First-principles data

When CoMn2Ni (space group #123) is calculated with DFT-LDA (remark: not the ground state), the net moment is 0.00 μB/formula unit.
When GdRh2Si2 (space group I4/mmm) is calculated with r2SCANh (remark: in its own antiferromagnetic order), the net moment is 0.00 μB/formula unit.
We ran DFT-LDA on B20 manganese monogermanide (remark: other calculations of this phase find no net moment) and found that its net moment is 1.77 μB/formula unit.
When BaHgS2 (space group Cmc21) is calculated with vdW-DF-cx, the net moment is 0.00 μB/formula unit.
When Cs3GdCu2S4 (space group R-3m) is calculated with r²SCAN, the net moment is 0.00 μB/formula unit.
When MnSn4Se5 (space group #79) is calculated with r²SCAN (remark: other calculations of this phase find no net moment), the net moment is 5.0 μB/formula unit.
When RuBr2Cl6 (space group #2) is calculated with r²SCAN (remark: the magnetic order is undecided), the net moment is 0.00 μB/formula unit.
When chalcopyrite BeSiAs2 (space group I-42d) is calculated with B3LYP, the net moment is 0.00 μB/formula unit.
When CuHgCd2AlTe5 (space group #1) is calculated with r2SCAN+rVV10, the net moment is 0.00 μB/formula unit.
We ran HSE06+D3 on TlCl (space group R-3) and found that its net moment is 0.00 μB/formula unit.
We ran r2SCANh on Bi4W2TeO15 (space group C2/c) and found that its net moment is 0.00 μB/formula unit.
We ran r²SCAN on LiAuSn (space group P63/mmc) and found that its net moment is 0.00 μB/formula unit.